Within r2SCAN+U, ZnInMoO4 (Imma) (at 300 K) is found to have a lattice thermal conductivity of 22 W/(m K), an isotopically pure lattice thermal conductivity of 22 W/(m K), a lattice thermal conductivity in 100 nm grains of 8.7 W/(m K), a lattice thermal diffusivity of 8.2 mm²/s, an isochoric heat capacity of 2.64 MJ/(m³ K) and a heat capacity weighted anharmonic linewidth percent of frequency of 0.97.